Simulation summary

- AsHF6 (P1, No. 1): r2SCAN+D4 volume of the conventional unit cell 94.08 Å³, number of atoms in the cell 8
- Ba2SrZr3O9 (P-3m1, No. 164): MACE-MPA-0 (machine-learned potential) volume of the conventional unit cell (Z = 1) 228.1 Å³
- Rh2Be (I4/mmm, No. 139): r2SCAN volume of the conventional unit cell (Z = 2) 70.02 Å³
- Li14Ba2Pt3 (R-3m, No. 166): r2SCAN volume of the conventional unit cell (hexagonal axes) 1131 Å³, number of atoms in the cell 57